{"compound": "InYZn", "space_group": "P-62m", "method": "PET-MAD-S 1.6 (machine-learned potential)", "cell volume (Z = 3) [Å³]": 199.9, "volume per atom [Å³]": 22.21}
{"compound": "SnGeSi2O8", "space_group": "Pm", "method": "MACE-MPA-0 (machine-learned potential)", "cell volume V [Å³]": 114.6, "number of formula units Z": 1}